DFT results

crystal; symmetry; theory; result
LaCuGa₂Al₄; P4/mmm, No. 123; PBEsol; "unit cell volume 145.7 Å³; number of atoms in the cell 8"
Zr₆IrPd; I4/mmm, No. 139; r2SCAN; "conventional cell volume (Z = 2) 328.2 Å³; volume per atom 20.51 Å³"
K2AlGaS4; C2; r2SCAN; "cell volume 487.4 Å³; number of formula units Z 2"
SrNbIr₂Al; I4̄m2, No. 119; LDA; conventional cell volume (Z = 2) 192.6 Å³
Cd₃PbTe₄; P4̄3m, No. 215; WC; "conventional cell volume (8 atoms) 295.0 Å³; volume per atom 36.87 Å³"
Cs3PbGe2Br9; P-3m1; r2SCAN+rVV10; unit cell volume (Z = 1) 531.6 Å³
ordered Ti₀.₅Zr₀.₅B; Amm2, No. 38; vdW-DF-cx; "unit cell volume 95.68 Å³; number of atoms in the cell 8; volume per atom 11.96 Å³"
Na₂Ga₂S₃Se; C2, No. 5; HSE06; "cell volume V 383.5 Å³; number of formula units Z 2; volume per atom 23.97 Å³"